DFT results

crystal	symmetry	method	result
Ti$_6$HfSiC$_4$	P$\bar{6}$m2	vdW-DF2	unit cell volume (Z = 1) 162.4 Å³
beta-GaO(OH)	-	r²SCAN+rVV10	cell volume V 62.40 Å³; number of atoms in the cell 8; volume per atom 7.800 Å³
CoAg	P$\bar{6}$m2	DFT (PBE)	unit-cell volume (Z = 1) 29.25 Å³
CaYAl$_2$Si$_2$	C2/m	DFT (r2SCAN)	cell volume V 254.8 Å³; number of formula units Z 2
LiGaO$_2$	Pna2$_1$	r²SCAN0	unit cell volume (Z = 4) 168.3 Å³
BaIr$_2$B$_2$	I4/mmm	DFT (r2SCAN)	unit cell volume (10 atoms) 177.7 Å³
TaWTi2	Fm-3m	DFT (r2SCAN)	unit-cell volume 264.8 Å³; number of formula units Z 4
SnGe$_2$SiO$_8$	P3	SevenNet-l3i5 (machine-learned potential)	cell volume V (12 atoms) 228.5 Å³
Cd2GeSiN4	I-4	r²SCAN+D3(BJ)-ATM	cell volume V 196.7 Å³; number of formula units Z 2
Mg2Al2Se5	Cc	r²SCAN+rVV10	cell volume V (Z = 4) 913.3 Å³
RhNiP	P4/nmm	r²SCAN+rVV10	unit-cell volume (6 atoms) 70.48 Å³; volume per atom 11.75 Å³
ZnAsI	Cmcm	DFT (LDA)	volume of the conventional unit cell (12 atoms) 337.7 Å³
Ga$_2$Al$_3$As$_4$Sb	R3m	PET-OMat-S (machine-learned potential)	volume of the conventional unit cell (hexagonal axes, 30 atoms) 748.3 Å³
Ni2In-type SrF$_2$	-	DFT (LDA)	unit cell volume (6 atoms) 77.97 Å³
InGa4P2As3	Imm2	DFT (r2SCAN)	unit-cell volume (20 atoms) 454.1 Å³
Pd$_3$Si	C2/m	BEEF-vdW	unit cell volume (16 atoms) 240.8 Å³